Calculated properties

With SevenNet-l3i5+D3(BJ) (machine-learned potential), we obtain for a 2D sheet of WMo₂S₃Se₃ (space group Cm) (1L) a cleavage energy Ecl of 0.6 J/m^2.

Calculations on a 2D sheet of WTe₂ (tungsten(IV) telluride) (space group R3m) (thickness of 3 layers) with rVV10 yield a cleavage energy Ecl of 0.5 J/m^2.

With MACE-MPA-0+D3(BJ) (machine-learned potential), we obtain for a 2D sheet of BiAlS₃ (space group P3m1) (1L) a cleavage energy Ecl of 0.3 J/m^2.

With optB88-vdW, we obtain for a sheet of CaSiTe3 (space group R3m) (1 layer) a cleavage energy Ecl of 0.4 J/m^2.

Calculations on a 2D sheet of Sn₃S₄Se₂ (space group Cm) (1L) with PET-OMAD-S+D3(BJ) (machine-learned potential) yield a cleavage energy Ecl of 0.5 J/m^2.

With rev-vdW-DF2, we obtain for a 2D sheet of SnGeSe₂ (space group Pmc2₁) (1L) (remark: doubtful) a cleavage energy Ecl of 0.5 J/m^2.

With PBE+D3(BJ), we obtain for a 2D sheet of MgAl₂H₈ (magnesium aluminium hydride) (space group P-3m1) (1L) a cleavage energy Ecl of 0.4 J/m^2.

With PBE+D3(BJ), we obtain for a 2D sheet of ZnTiO₂Cl₂ (space group Pmm2) (1L) a cleavage energy Ecl of 0.2 J/m^2.